Calculated properties

Crystal; Symmetry; Functional; Result
Hg2TlBr; Cmcm, no. 63; r2SCAN+rVV10; "⟨V_Bader⟩(Hg) 28.3 Å^3; ⟨V_Bader⟩(Tl) 27.9 Å^3; ⟨V_Bader⟩(Br) 34.5 Å^3"
Sc3Ni11Ge4; P63/mmc, no. 194; DFT-r2SCAN; "⟨V_Bader⟩(Sc) 10.3 Å^3; ⟨V_Bader⟩(Ni) 12.9 Å^3; ⟨V_Bader⟩(Ge) 15.0 Å^3"
Sc2Au4Zn3; C2/m; DFT-r2SCAN; "⟨V_Bader⟩(Sc) 10.8 Å^3; ⟨V_Bader⟩(Au) 23.3 Å^3; ⟨V_Bader⟩(Zn) 14.1 Å^3"
RbKNaAs; P-3m1, no. 164; r2SCAN+rVV10; "⟨V_Bader⟩(Rb) 32.1 Å^3; ⟨V_Bader⟩(K) 24.8 Å^3; ⟨V_Bader⟩(Na) 13.7 Å^3; ⟨V_Bader⟩(As) 62.8 Å^3"
Ti4VSe8; C2/m, no. 12; DFT-r2SCAN; "⟨V_Bader⟩(Ti) 9.8 Å^3; ⟨V_Bader⟩(V) 11.3 Å^3; ⟨V_Bader⟩(Se) 27.8 Å^3"
Nb2CoB2; P4/mbm, no. 127; DFT-r2SCAN; "⟨V_Bader⟩(Nb) 12.2 Å^3; ⟨V_Bader⟩(Co) 12.0 Å^3; ⟨V_Bader⟩(B) 10.1 Å^3"
ScAgGa4; Immm, no. 71; DFT-r2SCAN; "⟨V_Bader⟩(Sc) 11.6 Å^3; ⟨V_Bader⟩(Ag) 19.4 Å^3; ⟨V_Bader⟩(Ga) 18.4 Å^3"
Ag3In(AsO4)2; C2/m, no. 12; DFT-r2SCAN; "⟨V_Bader⟩(Ag) 18.7 Å^3; ⟨V_Bader⟩(In) 11.4 Å^3; ⟨V_Bader⟩(As) 7.5 Å^3; ⟨V_Bader⟩(O) 13.2 Å^3"
La4Ir; I41/amd, no. 141; DFT-r2SCAN; "⟨V_Bader⟩(La) 35.5 Å^3; ⟨V_Bader⟩(Ir) 34.4 Å^3"
Cs3TlMn2I8; P-3m1, no. 164; r2SCAN+U+rVV10; "⟨V_Bader⟩(Cs) 44.9 Å^3; ⟨V_Bader⟩(Tl) 30.7 Å^3; ⟨V_Bader⟩(Mn) 16.3 Å^3; ⟨V_Bader⟩(I) 58.3 Å^3"
Rb2Nb3O5Cl7; C2/c, no. 15; DFT-r2SCAN; "⟨V_Bader⟩(Rb) 29.0 Å^3; ⟨V_Bader⟩(Nb) 10.0 Å^3; ⟨V_Bader⟩(O) 15.4 Å^3; ⟨V_Bader⟩(Cl) 32.3 Å^3"
ZrV2Pd9; R-3m; DFT-r2SCAN; "⟨V_Bader⟩(Zr) 12.0 Å^3; ⟨V_Bader⟩(V) 10.4 Å^3; ⟨V_Bader⟩(Pd) 16.5 Å^3"
Y3NiIn2Ga3; P-62m, no. 189; DFT-r2SCAN; "⟨V_Bader⟩(Y) 16.7 Å^3; ⟨V_Bader⟩(Ni) 17.9 Å^3; ⟨V_Bader⟩(In) 29.6 Å^3; ⟨V_Bader⟩(Ga) 21.1 Å^3"
ZrNi4Rh; F-43m; DFT-r2SCAN; "⟨V_Bader⟩(Zr) 12.2 Å^3; ⟨V_Bader⟩(Ni) 11.6 Å^3; ⟨V_Bader⟩(Rh) 17.1 Å^3"
ScInSn2; P4/mmm, no. 123; DFT-r2SCAN; "⟨V_Bader⟩(Sc) 13.2 Å^3; ⟨V_Bader⟩(In) 24.7 Å^3; ⟨V_Bader⟩(Sn) 30.1 Å^3"
Sr2MnRh3As4; P-4m2; DFT-r2SCAN; "⟨V_Bader⟩(Sr) 17.7 Å^3; ⟨V_Bader⟩(Mn) 13.8 Å^3; ⟨V_Bader⟩(Rh) 19.9 Å^3; ⟨V_Bader⟩(As) 20.8 Å^3"
Ni15Al4Sb; P4/mmm; DFT-r2SCAN; "⟨V_Bader⟩(Ni) 12.7 Å^3; ⟨V_Bader⟩(Al) 5.1 Å^3; ⟨V_Bader⟩(Sb) 15.5 Å^3"
YAu3Ga3; P21/m, no. 11; DFT-r2SCAN; "⟨V_Bader⟩(Y) 15.5 Å^3; ⟨V_Bader⟩(Au) 23.5 Å^3; ⟨V_Bader⟩(Ga) 15.4 Å^3"
RbMoO2(AsO4); Fddd, no. 70; DFT-r2SCAN; "⟨V_Bader⟩(Rb) 26.8 Å^3; ⟨V_Bader⟩(Mo) 9.2 Å^3; ⟨V_Bader⟩(As) 7.6 Å^3; ⟨V_Bader⟩(O) 15.9 Å^3"
Cs3Na2TiP3; Cmce, no. 64; r2SCAN+rVV10; "⟨V_Bader⟩(Cs) 38.5 Å^3; ⟨V_Bader⟩(Na) 9.8 Å^3; ⟨V_Bader⟩(Ti) 11.5 Å^3; ⟨V_Bader⟩(P) 40.9 Å^3"
SrAgSCl; R-3m, no. 166; r2SCAN+rVV10; "⟨V_Bader⟩(Ag) 20.6 Å^3; ⟨V_Bader⟩(Sr) 18.3 Å^3; ⟨V_Bader⟩(S) 26.3 Å^3; ⟨V_Bader⟩(Cl) 33.6 Å^3"
Cd2NpI8; C2/m; r2SCAN+rVV10; "⟨V_Bader⟩(Cd) 22.7 Å^3; ⟨V_Bader⟩(Np) 21.3 Å^3; ⟨V_Bader⟩(I) 49.0 Å^3"
GdNi2P2; I4/mmm, no. 139; DFT-r2SCAN; "⟨V_Bader⟩(Gd) 15.6 Å^3; ⟨V_Bader⟩(Ni) 11.4 Å^3; ⟨V_Bader⟩(P) 16.1 Å^3"
BaPd2Si2; C2/m, no. 12; DFT-r2SCAN; "⟨V_Bader⟩(Ba) 28.4 Å^3; ⟨V_Bader⟩(Pd) 21.4 Å^3; ⟨V_Bader⟩(Si) 20.8 Å^3"